In2GaAlSe4S2 (space group No. 1)
functional: r2SCAN meta-GGA
conventional cell volume: 222.0 Å³
number of atoms in the cell: 10
volume per atom: 22.20 Å³